Measured properties

- LiTl (CsCl type, Pm-3m, 2 atoms per cell): unit-cell volume (measured) 40 Å³
- CuY3SnSe7 (hexagonal, P63, Z = 2): unit-cell volume (measured) 564.8 Å³